compound	space group	functional	remark	result
PbSn2S3	P-3m1	vdW-DF2	-	unit cell volume 174.3 Å³; number of atoms in the cell 6
Al5P3As2	R3m	PET-MAD-S 1.6 (machine-learned potential)	-	unit-cell volume (hexagonal axes, 30 atoms) 643.7 Å³
La2MgNiO5	P-6m2	r2SCAN+U	-	unit cell volume 148.2 Å³; number of atoms in the cell 9
Mg3ZnSe4	I-42m	r2SCAN meta-GGA	-	conventional cell volume 405.7 Å³; number of atoms in the cell 16
CuScS2	I-42d	HSE12s	-	unit cell volume 343.1 Å³; number of atoms in the cell 16; volume per atom 21.44 Å³
MgGa2H8	P-3m1	DFT-LDA	-	cell volume 127.8 Å³; number of atoms in the cell 11
FeMn3Ni3	R3m	DFT (PBEsol)	-	cell volume (hexagonal axes, 21 atoms) 215.3 Å³
LaSc2In3	P4/mmm	r2SCAN meta-GGA	-	cell volume V 150.2 Å³; number of atoms in the cell 6
Au4In4Te3Se5	P1	r2SCAN meta-GGA	-	unit cell volume 498.9 Å³; number of formula units Z 1; volume per atom 31.18 Å³
Au3Ag	Fmmm	DFT (PBEsol)	doubtful: it relaxed to a cell whose proportions differ from the given one's by over 8%	volume of the unit cell (Z = 4) 270.2 Å³
Sn3Ge7	I-4m2	DFT (PBEsol)	-	conventional cell volume 524.7 Å³; number of formula units Z 2; volume per atom 26.23 Å³
RuCo4Si10	C2/m	PET-OMat-S (machine-learned potential)	-	volume of the conventional unit cell 396.1 Å³; number of atoms in the cell 30; volume per atom 13.20 Å³
PaCoGe	Pnma	r2SCAN meta-GGA	-	conventional cell volume 220.0 Å³; number of formula units Z 4; volume per atom 18.33 Å³
vacancy-ordered double perovskite Rb2PtCl6	-	DFT (PBEsol)	-	unit cell volume (Z = 4) 965.7 Å³
Cs2KRbCa4Bi4	I4mm	HSE06 hybrid DFT	-	unit cell volume (24 atoms) 1060 Å³; volume per atom 44.16 Å³
NiMn(BO3)2	R-3	r2SCAN+U	-	conventional cell volume (hexagonal axes) 256.8 Å³; number of atoms in the cell 30